Calculated properties

Sc4HfCN4 (space group R-3m) was studied in r2SCAN, where its unit cell volume (hexagonal axes, 30 atoms) equals 354.6 Å³.

Within optB88-vdW, Na2YAuCl6 (space group Fm-3m) is found to have a unit cell volume of 1182 Å³, a number of formula units Z of 4 and a volume per atom of 29.55 Å³.

Within HSE06+D3, monoclinic In2GaTeSe2 (space group Cm) is found to have a unit cell volume (Z = 4) of 745.7 Å³.

alpha-quartz-type GaAsO4 (space group P3121) was studied in vdW-DF-cx, where its unit cell volume (Z = 3) equals 245.7 Å³.